{"compound": "SrCaZnGeS5", "space_group": "Pca21", "method": "r2SCAN", "magnetic moment per atom [μ_B/atom]": 0.0}
{"compound": "Sr2Pd4GeSb3", "space_group": "P-4m2", "method": "r2SCAN", "shortest Pd–Ge distance [angstrom]": 2.64, "shortest Pd–Sb distance [angstrom]": 2.64, "shortest Sr–Sb distance [angstrom]": 3.49}
{"compound": "CuAs2Cl", "space_group": "R3m", "method": "r2SCAN+rVV10", "energy above the convex hull [meV/atom]": 92, "cohesive energy (E_coh) [eV atom⁻¹]": 3.17, "ρ [g/cm³]": 5.06}
{"compound": "quadruple perovskite TbCu3Fe4O12", "method": "r2SCAN+U", "total magnetization excluding 4f moments [μB per formula unit]": 0.00}